According to DFT-r2SCAN, Mo3W2Al [P4/mmm] has a unit cell volume (6 atoms) of 93.59 Å³. According to r²SCAN+rVV10, Hf1 Hg1 [P4/nmm] has a unit cell volume (4 atoms) of 84.16 Å³ and a volume per atom of 21.04 Å³. At the r²SCAN+U level, NiFeIO6 [P42nm] shows a unit cell volume (Z = 2) of 193.1 Å³. At the DFT-PBE level, N5 Nb3 [Cmcm] shows a unit cell volume of 412.6 Å³ and a number of atoms in the cell of 32. At the CHGNet 0.3.0 (machine-learned potential) level, strontium carbonate (SrCO3) [R32] shows a unit cell volume (hexagonal axes) of 224.9 Å³ and a number of atoms in the cell of 15. At the DFT-PBEsol level, Al2 Co8 Mo1 Ti1 [P3m1] shows a unit cell volume of 138.6 Å³ and a number of atoms in the cell of 12. According to DFT-PBE, KMnF4 [R-3] has a unit cell volume (hexagonal axes, Z = 9) of 884.0 Å³. According to DFT-r2SCAN, Na1 O5 P1 Sn1 [C2/c] has a unit cell volume (32 atoms) of 383.0 Å³. At the DFT-PBEsol level, Ni1 Ru1 Si2 [Cm] shows a unit cell volume of 95.54 Å³ and a number of formula units Z of 2. At the DFT-PBEsol level, HfZrTaN3 [P3m1] shows a unit cell volume of 67.02 Å³ and a number of atoms in the cell of 6. At the r²SCAN+rVV10 level, CuTaW3Mo3S14 [R3] shows a unit cell volume (hexagonal axes, 66 atoms) of 1195 Å³. At the MACE-MPA-0 (machine-learned potential) level, ordered RbH2Zn0.5Cd0.5OI3 [P1] shows a unit cell volume (16 atoms) of 531.8 Å³. According to SCAN+rVV10, Cl1 I2 Li3 [Imm2] has a unit cell volume of 328.9 Å³, a number of atoms in the cell of 12 and a volume per atom of 27.41 Å³. According to rVV10, Ca1 Cl4 Sn1 [C2/m] has a unit cell volume (Z = 2) of 344.1 Å³. According to DFT-r2SCAN, Pt2 Sr3 [R-3] has a unit cell volume (hexagonal axes) of 1339 Å³ and a number of atoms in the cell of 45. According to r²SCAN+rVV10, Cl2 F2 K1 Sb1 [C2/c] has a unit cell volume (24 atoms) of 619.2 Å³ and a volume per atom of 25.80 Å³. At the DFT-r2SCAN level, Co1 La2 Si3 [Fmmm] shows a unit cell volume (Z = 8) of 1022 Å³. At the SevenNet-l3i5 (machine-learned potential) level, Cu1 Lu2 O4 [I4/mmm] shows a unit cell volume (Z = 2) of 165.4 Å³. According to r²SCAN+D3(BJ)-ATM+SOC, ordered SrTe0.25Se0.75 [R-3m] has a unit cell volume (hexagonal axes) of 767.7 Å³, a number of atoms in the cell of 24 and a volume per atom of 31.99 Å³. According to rev-vdW-DF2, As1 S2 Sc1 [P1] has a unit cell volume (8 atoms) of 187.6 Å³ and a volume per atom of 23.45 Å³. At the PET-OMAD-S (machine-learned potential) level, rock-salt rubidium hydride shows a unit cell volume of 208.9 Å³ and a number of formula units Z of 4. According to DFT-HSE06, B6 Ta2 W1 [R-3m] has a unit cell volume (hexagonal axes) of 242.3 Å³ and a number of atoms in the cell of 27. According to MACE-MPA-0 (machine-learned potential), ilmenite zinc metastannate has a unit cell volume (hexagonal axes) of 356.7 Å³ and a number of formula units Z of 6. According to PET-OMAD-S (machine-learned potential), Al1 As2 In2 N1 [I-4m2] has a unit cell volume (Z = 2) of 260.3 Å³.